sulvanite Cu3NbTe4 [P-43m] was studied in strained cells' levels (r²SCAN, without spin-orbit coupling), where its CBM deformation potential E_def equals 1.9 eV.